Crystal  Symmetry  Functional  Remark  Result
rhombohedral Ca2Pd3Si  R-3m  WC  -  conventional cell volume (hexagonal axes) 321.0 Å³; number of formula units Z 3
monoclinic Ca5Pd2  C2/c  r2SCAN+D3(BJ)-ATM  -  unit cell volume (28 atoms) 824.7 Å³
cubic FrBiN2  Fd-3m  HSE  -  cell volume 831.5 Å³; number of atoms in the cell 32
monoclinic SrSb2  P21/m  OFR2  -  unit cell volume 186.5 Å³; number of formula units Z 2; volume per atom 31.08 Å³
In2TeS  R-3m  LDA  -  volume of the unit cell (hexagonal axes) 300.8 Å³; number of atoms in the cell 12
cubic Zn3CdTe4  P-43m  LDA  -  cell volume V 226.9 Å³; number of formula units Z 1
rhombohedral BaCa2Cu2Al2  R-3m  MACE-MPA-0 (machine-learned potential)  doubtful: it relaxed to a cell whose proportions differ from the given one's by over 8%  unit cell volume (hexagonal axes, Z = 3) 562.3 Å³; volume per atom 26.77 Å³
trigonal RuIrCo  P3m1  MACE-MPA-0 (machine-learned potential)  -  unit cell volume 39.82 Å³; number of formula units Z 1
4H-Ag  P63/mmc  GGA-PBEsol  -  cell volume (4 atoms) 66.75 Å³; volume per atom 16.69 Å³
monoclinic Ni3Sn3Bi  Cm  SevenNet-0 (machine-learned potential)  -  cell volume V (Z = 2) 266.1 Å³
trigonal InGa3Te4  P3m1  PBE+D3(BJ)  -  unit cell volume (16 atoms) 495.8 Å³
cubic Fe12CoNi3  Pm-3m  r²SCAN  -  cell volume (Z = 1) 184.8 Å³
cubic Hf3InN  Pm-3m  PET-OMat-S (machine-learned potential)  -  unit cell volume (Z = 1) 88.97 Å³
monoclinic Pd3PtTe4  C2/m  GGA-PBEsol  -  conventional cell volume (16 atoms) 337.8 Å³
tetragonal BaRh2SnP  I4mm  r²SCAN  -  unit-cell volume (Z = 2) 226.8 Å³; volume per atom 22.68 Å³
hexagonal Ho3CuSiSe7  P63  r²SCAN  -  unit cell volume (Z = 2) 548.6 Å³; volume per atom 22.86 Å³